Simulation summary

Within PBEsol, Ag5 Pt1 (Cmmm, no. 65) is found to have a wavenumber of the lowest-lying optical phonon at the Brillouin zone centre (negative if imaginary) of 98.64 cm^-1.